First-principles data

Task: estimate the r²SCAN result for monoclinic AcThB2C2 (space group No. 12).
Answer: magnetic moment 0.00 μB per formula unit